Simulation summary

Compound; Space group; Method; Result; experiment
yttrium platinum borocarbide; #139; PBEsol+SOC; "ρ_a(300 K) 47 μΩ·cm; c-axis resistivity at 300 K 52 μΩ·cm"; -
cubic perovskite strontium chromite; #221; GGA-PBEsol; "ρ_a(300 K) 15 μΩ·cm; 300 K resistivity in the b direction 78 μΩ·cm; c-axis resistivity at 300 K 78 μΩ·cm"; resistivity 400 μΩ cm (perovskite, 300 K)
Co3Ge2Sn; #191; r²SCAN; "ρ_a(300 K) 55 μΩ·cm; c-axis resistivity at 300 K 3.4 μΩ·cm"; -
Sb3TeY4; #47; PBEsol+SOC; "ρ_a(300 K) 20 μΩ·cm; 300 K resistivity in the b direction 20 μΩ·cm; c-axis resistivity at 300 K 21 μΩ·cm"; -